First-principles data

Sr3IrCu in Pmmn by r2SCAN → real part of the dielectric function at 633 nm 0.82, imaginary dielectric function ε2(633 nm) 13
Ba2CuAu in P6_3/mmc by CHGNet 0.3.0 (machine-learned potential) → lowest ω_opt(Γ) (< 0 if imaginary) 11.25 cm^-1
TbFe3(BO3)4 in P3_121 by HSE06 (remark: 4f levels left out) → calculated bandgap energy 3.8 eV
SrLaGe2 in Pmc2_1 by r2SCAN → C11 93.0 GPa, C12 24.0 GPa, C13 36.7 GPa, C22 94.0 GPa, C23 32.1 GPa, C33 105 GPa
KHg2InS4 in I222 by r2SCAN+rVV10 → C11 85.6 GPa, C12 23.7 GPa, C13 18.1 GPa, C22 36.3 GPa, C23 16.2 GPa, C33 26.4 GPa
Y2Cr4Si3C3 in C2/c by r2SCAN → number of 4d electrons per yttrium atom in filled states 2.2, number of 3d electrons per chromium atom in filled states 5.0, chromium 3d band centre (filled states only, Fermi level at zero) -2.50 eV, number of 3p electrons per silicon atom in filled states 2.9, number of 2p electrons per carbon atom in filled states 3.2, carbon 2p band centre (filled states only, Fermi level at zero) -3.89 eV
ZrRh2Ir in P4/mmm by r2SCAN → C11 372 GPa, C12 203 GPa, C13 178 GPa, C33 383 GPa, C44 169 GPa, C66 177 GPa
C3H8CuN2O4 in P2_1/c by r2SCAN+rVV10 → mh* along a 12 m_e, hole mass along the b-axis 16 m_e
K2ZnSi2O6 in C2221, holes by r2SCAN with spin–orbit coupling (remark: The holes are so heavy that they may hop rather than move in bands, which the calculation assumes) → thermopower at 900 K for a doping level of 1e+18 cm⁻³ 856 μV/K, thermopower at 900 K for a doping level of 1e+19 cm⁻³ 658 μV/K, thermopower at 900 K for a doping level of 1e+20 cm⁻³ 460 μV/K, thermopower at 900 K for a doping level of 1e+21 cm⁻³ 262 μV/K
Cu2InAlTe4 in I-4 by r2SCAN+rVV10 and r2SCAN → C11 75.9 GPa, C12 45.1 GPa, C13 45.5 GPa, C33 74.7 GPa, C44 32.5 GPa, C66 32.5 GPa
LiGdP4O12 in C2/c, at T = 300 K by r2SCAN → heat-carrier mean free path (median) 33 nm, median phonon group velocity (heat-carrying modes) 2.9 km/s, median phonon lifetime (heat-carrying modes) 9.1 ps
LaRuSi2 in P2_1/m by r2SCAN → unscreened Drude plasma energy 3.42 eV, lowest of the three principal unscreened plasma energies 2.71 eV, lowest plasmon frequency 15.81 eV, solar absorptance of an opaque sample 52 %, VLT (10 nm film) 29 %, width of the energy range where the principal components of Re ε differ in sign 0.00 eV
MgPb3Se2Te2 in Cmmm by r2SCAN → formation energy per atom -0.7 eV/atom
Rb2SeS2 in Cmc2_1 by r2SCAN+rVV10 → nearest-neighbour Se–S distance 2.24 angstrom, nearest-neighbour Rb–S distance 3.31 angstrom
InGaSb2 in P3m1 by PET-OMAD-S (machine-learned potential) → elastic modulus C44 18.46 GPa, ν_VRH 0.293, Vickers hardness (empirical model) 3.161 GPa, longitudinal sound speed in the polycrystalline material 3.565 km/s, vt (polycrystal) 1.927 km/s, Debye characteristic temperature from elastic data 202.7 K
C in Fd-3m, Sn–Sn defect pair (Sn_C–Sn_C) by HSE06 (remark: Sn_C–Sn_C(-2) may not be converged) → metastable ε(-1/-2) − Ev 4.20 eV, metastable Ec − ε(-1/-2) 1.10 eV
BaZnIn2Sn in I4mm by r2SCAN → unscreened Drude plasma energy 3.43 eV, lowest of the three principal unscreened plasma energies 2.42 eV, lowest plasmon frequency 11.02 eV, solar absorptance of an opaque sample 39 %, VLT (10 nm film) 16 %, width of the energy range where the principal components of Re ε differ in sign 0.00 eV
PdTi5Te10 in Cm by r2SCAN → bulk modulus B0 34 GPa
BaSr7Ac8Ga8Ti8O48 in F-43m by PBE0 → mass density 7.36 g/cm3, energy above the convex hull of competing phases 7 meV per atom
FeCo4Cu3 in Pmmm by PBEsol → volume per atom 11 Å^3/atom
Sc2Te in Immm by r2SCAN → shear modulus 31.5 GPa, Young's modulus 81.8 GPa, transverse contraction ratio 0.30, mass density 4.98 g/cm3, B 68.2 GPa, universal anisotropy index (5G_V/GR + KV/KR − 6) 3.3
C26H10N4 in P-1 by rVV10 → lowest ω_opt(Γ) (< 0 if imaginary) 48.83 cm^-1
CrFe4Pd in F-43m by r2SCAN → chromium 3d density of states at the Fermi energy per eV per chromium atom 0.40, iron 3d density of states at the Fermi energy per eV per iron atom 0.52, palladium 4d density of states at the Fermi energy per eV per palladium atom 0.22
MgCaO2 in R-3m by r2SCAN+D3(BJ) → calculated smallest direct gap 5.324 eV
BiO(NO3) in Aem2 by r2SCAN+rVV10 and r2SCAN (remark: signs depend on the cell's orientation) → piezoelectric matrix element d15 (strain-charge form) 13.7 pC/N, piezoelectric matrix element d24 (strain-charge form) 39.1 pC/N, piezoelectric matrix element d31 (strain-charge form) -5.4 pC/N, piezoelectric matrix element d32 (strain-charge form) 8.7 pC/N, piezoelectric matrix element d33 (strain-charge form) 20.4 pC/N
Y4Rh2Au in R-3m by r2SCAN (remark: metallic, and in good metals electrons carry most of the heat) → ratio of bulk modulus to shear modulus 2.93, longitudinal wave speed cL 4.06 km/s, shear-wave speed cs 1.97 km/s, average sound velocity 2.21 km/s, ΘD 230 K, minimum lattice contribution to the thermal conductivity 0.54 W m⁻¹ K⁻¹
Ca3PbBr8 in P63mc by r2SCAN+rVV10 → energy above the convex hull 18 meV per atom, atomisation energy per atom 3.77 eV/atom, mass density 3.91 g/cm3, formation energy per atom including spin-orbit coupling -1.943 eV/atom
TaNiPtCu in I-4m2 by r2SCAN → magnitude of e²qQ/h at the Ni site 14.5 MHz, highest NQR transition frequency for Ni 7.24 MHz, ηQ(Cu) 0.00
Hf2ZrIrAu2Al3 in Amm2 by r2SCAN → mean Bader effective charge QB of Hf 1.74 e, mean Bader effective charge QB of Zr 1.69 e, mean Bader effective charge QB of Ir -4.24 e, mean Bader effective charge QB of Au -2.99 e, mean Bader effective charge QB of Al 1.68 e
RhSnSbO6 in P4_2nm, at T = 300 K by r2SCAN → phonon thermal conductivity 34 W m⁻¹ K⁻¹, isotopically pure κph 35 W m⁻¹ K⁻¹, phonon thermal conductivity κph in grains of size 100 nm 17 W m⁻¹ K⁻¹, lattice component of thermal diffusivity 13 mm²/s, CV per unit volume 2.61 MJ/(m³ K), heat-capacity-weighted anharmonic phonon linewidth as a percentage of frequency 0.55
In3NP2 (100) in Imm2, d_slab = 7.9 Å by LDA → surface electron affinity 4.6 eV
Ta3NbCo4Ge4 in P-43m by SG4 → lowest ω_opt(Γ) (< 0 if imaginary) 120.3 cm^-1